DFT results

TaRh6In5 (space group No. 65) | r²SCAN | modulus of rigidity 69.1 GPa | elastic modulus (E) 184 GPa | transverse contraction ratio 0.33 | ρ_calc 11.6 g/cm3 | B 178 GPa | AU 0.57
MgCu2In2 (space group No. 59) | r²SCAN | modulus of rigidity 41.5 GPa | elastic modulus (E) 106 GPa | transverse contraction ratio 0.27 | ρ_calc 6.89 g/cm3 | B 77.4 GPa | AU 0.25
Na5InSe4 (space group No. 61) | r²SCAN+rVV10 | modulus of rigidity 10 GPa | elastic modulus (E) 26 GPa
Mg6InSn5 (space group No. 71) | r²SCAN | modulus of rigidity 13.4 GPa | elastic modulus (E) 36.9 GPa | transverse contraction ratio 0.38 | ρ_calc 5.06 g/cm3 | B 50.3 GPa | AU 1.5
CaLa2YSb4 (space group No. 10) | r²SCAN+rVV10 | modulus of rigidity 23.1 GPa | elastic modulus (E) 60.5 GPa | transverse contraction ratio 0.31 | ρ_calc 5.66 g/cm3 | B 53.6 GPa | AU 3.1
CuMnVO4 (space group No. 63) | r²SCAN+U+rVV10 | modulus of rigidity 44 GPa | elastic modulus (E) 118 GPa
Sr3ZnNiO6 (space group No. 167) | r²SCAN+U | modulus of rigidity 67.5 GPa | elastic modulus (E) 172 GPa | transverse contraction ratio 0.28 | ρ_calc 5.68 g/cm3 | B 128 GPa | AU 0.34
GdGaSn2 (space group No. 123) | r²SCAN | modulus of rigidity 33 GPa | elastic modulus (E) 86 GPa
TiGeSe4 (space group No. 36) | r²SCAN+rVV10 | modulus of rigidity 22.9 GPa | elastic modulus (E) 55.8 GPa | transverse contraction ratio 0.22 | ρ_calc 5.27 g/cm3 | B 27.7 GPa | AU 1.6
Fe(C3H6O)2(SCN)2 (space group No. 2) | r²SCAN+rVV10 | modulus of rigidity 5.9 GPa | elastic modulus (E) 15.5 GPa | transverse contraction ratio 0.32 | ρ_calc 1.61 g/cm3 | B 13.5 GPa | AU 3.1
K4W2OCl10 (space group No. 139) | r²SCAN+U+rVV10 | modulus of rigidity 10.8 GPa | elastic modulus (E) 27.5 GPa | transverse contraction ratio 0.27 | ρ_calc 3.40 g/cm3 | B 19.8 GPa | AU 0.35
Ba4Ir2O9 (space group No. 164) | r²SCAN | modulus of rigidity 51 GPa | elastic modulus (E) 129 GPa
Sr3Mg7Sn4 (space group No. 12) | r²SCAN | modulus of rigidity 29.1 GPa | elastic modulus (E) 70.4 GPa | transverse contraction ratio 0.21 | ρ_calc 3.92 g/cm3 | B 39.6 GPa | AU 0.31
NaLi5Sn4 (space group R3m) | r²SCAN | modulus of rigidity 8.9 GPa | elastic modulus (E) 24.3 GPa | transverse contraction ratio 0.36 | ρ_calc 3.97 g/cm3 | B 28.0 GPa | AU 12
orthorhombic Gd2TiO5 | r²SCAN | modulus of rigidity 66 GPa | elastic modulus (E) 172 GPa
MgZn3Se4 (space group I-42m) | r²SCAN | modulus of rigidity 26 GPa | elastic modulus (E) 68 GPa